Calculated properties

The (010) face of BiZrO4 (P-1, #2) (top layer half a layer of O, then half a layer of O and Bi, from the bulk band edges) was studied in HSE, where its surface EA equals 4.02 eV.
YTi4Rh5 (P4/mmm, #123) was studied in r²SCAN (remark: metallic, and in good metals electrons carry most of the heat), where its bulk/shear modulus ratio equals 4.32, its longitudinal speed of sound equals 5.21 km/s, its sound velocity vT (shear mode) equals 2.19 km/s, its average elastic wave velocity vm equals 2.48 km/s, its θ_Debye equals 294 K and its κ_min equals 0.85 W/m-K.
Y2ReB6 (Pbam, #55) was studied in r²SCAN, where its nearest-neighbour B–B distance equals 1.73 angstrom, its minimum rhenium–boron bond distance d_min equals 2.36 angstrom and its minimum yttrium–boron bond distance d_min equals 2.60 angstrom.
Within r²SCAN, Pd5AuSb (P4/mmm, #123) is found to have a bulk resistivity times mean free path along the axis where the product is largest of 11.9 ×10⁻¹⁶ Ω m².
The (100) face of half-Heusler ScPtSb (top layer Pt, then ScSb) was studied in r²SCAN, where its electron work function equals 3.89 eV.
Nb6Mn6BeSi4B (P-62m) (double counting: fixed, bands: pbesol, kelvin: 600) was studied in PBEsol+DMFT at 600 K with a fixed double counting, paramagnetic, where its DMFT spectral gap in the paramagnetic state equals 0.0 eV, its DMFT mass renormalization equals 2.15, its DMFT electronic specific heat coefficient per formula unit equals 40.6 mJ/(mol K²), its DMFT long-time local moment along one axis in the paramagnetic state, maximum over sites equals 1.07 μ_B and its largest single-axis instantaneous local moment from dynamical mean-field theory equals 2.31 μ_B.
Within r²SCAN+rVV10, Cs4OAt2 (I4/mmm, #139) is found to have an electron band mass of 0.33 m₀.
Ni5Pt6Zn (Immm, #71) was studied in r²SCAN, where its bulk resistivity times mean free path along the axis where the product is largest equals 10.5 ×10⁻¹⁶ Ω m² and its transport spin polarization equals 51 %.